Computed values

r2SCAN+rVV10 with HSE06 band edges run on RuAl(110) on LiF(110) (rock salt structure) finished: Schottky barrier to the conduction band = 5.57 eV
r2SCAN+rVV10 with HSE06 band edges run on NiAl(110) [Pm-3m]/Cu2CdSnTe4(001) [I-42m] (remark: this method failed a lab check: a barrier's change between two metals on one substrate) finished: Schottky barrier to the conduction band = 0.35 eV, Schottky barrier to the valence band = 0.16 eV
r2SCAN+rVV10 with HSE06 band edges run on AuSn4(010) [Ccce]/Na4OI2(001) [I4/mmm] (remark: this method failed a lab check: a barrier's change between two metals on one substrate) finished: Schottky barrier to the conduction band = 2.54 eV, Schottky barrier to the valence band = 1.19 eV
r2SCAN+rVV10 with HSE06 band edges run on V3Sn(110) [Pm-3n]/BaMgF4(010) [Cmc21] (remark: this method failed a lab check: a barrier's change between two metals on one substrate) finished: Schottky barrier to the conduction band = 1.83 eV, Schottky barrier to the valence band = 7.63 eV
r2SCAN+rVV10 with HSE06 band edges run on TiAl(110) [P4/mmm]/GeO2(100) [P42/mnm] (remark: this method failed a lab check: a barrier's change between two metals on one substrate) finished: Schottky barrier to the conduction band = -0.223 eV, Schottky barrier to the valence band = 3.97 eV
r2SCAN+rVV10 with HSE06 band edges run on PdHg(101) [P4/mmm]/SrO2(001) [I4/mmm] (remark: this method failed a lab check: a barrier's change between two metals on one substrate) finished: Schottky barrier to the conduction band = 2.61 eV, Schottky barrier to the valence band = 2.10 eV
r2SCAN+rVV10 with HSE06 band edges run on Ta2Se/1L ZrSe2 junction (remark: this method failed a lab check: a barrier's change between two contacts, against spectra) finished: Schottky barrier to the conduction band = 0.205 eV, Schottky barrier to the valence band = 0.837 eV
r2SCAN with HSE06 band edges run on AuZn/O-terminated diamond(111) stack (remark: this method failed its lab check) finished: Schottky barrier to the conduction band = 4.14 eV, Schottky barrier to the valence band = 1.16 eV